Calculated properties

PET-OMAD-S (machine-learned potential) gives InCuCl4 in I-4, #82 a softest optical mode frequency at q = 0 (negative if unstable) of 55.66 cm^-1.